| Compound | Symmetry | Theory | Result |
|---|---|---|---|
| chalcopyrite cadmium silicon arsenide | I4̄2d | HSE06+SOC | a-axis Seebeck coefficient αa (undoped, T = 900 K) -529 μV K⁻¹; Seebeck coefficient along c at zero doping and T = 900 K -480 μV K⁻¹ |
| Ca2GaGeN | P21/m | HSE06+SOC | Seebeck coefficient S of the undoped material at 300 K 361 μV K⁻¹; Seebeck coefficient S of the undoped material at 600 K 207 μV K⁻¹; Seebeck coefficient S of the undoped material at 900 K 162 μV K⁻¹ |